Simulation summary

Crystal, Symmetry, Method, Resistivity times mean free path along worst axis [×10⁻¹⁶ Ω m²]
CLa₄STe₂, P2/m, r2SCAN+rVV10, 72.2
AgIn₅Rh₄, P4/mmm, r2SCAN, 17.6